Calculated properties

## orthorhombic NH₄Cl₃ in Pnma, orthorhombic
HSE06 results
calculated band gap: 4.08 eV

## tetragonal ordered Hf₀.₅Ti₀.₅N in P4/mmm, tetragonal, 1 + 1 superlattice
r²SCAN results
DOS within ~0.4 eV of E_F: 0.405 states/eV per atom
ħω_p (directional average): 7.913 eV
intraband plasma frequency ω_p (E ∥ ab): 7.917 eV
bare c-axis plasma frequency ω_p,c: 7.905 eV
direction-averaged ρλ: 6.323 10⁻¹⁶ Ω m²
product of resistivity and electron mean free path in the ab plane: 6.398 10⁻¹⁶ Ω m²

## rock salt CaS, at 3 GPa
PET-OMAD-S (machine-learned potential) results
longitudinal wave velocity of the polycrystalline aggregate: 6.792 km s⁻¹
v_t (polycrystal): 3.988 km s⁻¹
elastic Debye temperature θ_D: 474.7 K

## C15 CuBe₂
r2SCAN, for the best-conducting or the mean polarisation results
E_pl of the lowest plasmon mode (best-conducting or average polarization): 19.23 eV